First-principles data

rhombohedral Fr3Rb5H8 [R-3m]
functional: HSE
calculated bandgap: 3.0 eV

orthorhombic YBiO2Se [Cmcm], (100) in-plane biaxial strain of +1.2%
functional: M06-SX
calculated bandgap: 2.5 eV

monoclinic Zn3AsBr3 [Pm]
functional: HSE
calculated bandgap: 2.1 eV

rhombohedral CaNbO3 [R-3c]
functional: HSE
calculated bandgap: 0.0 eV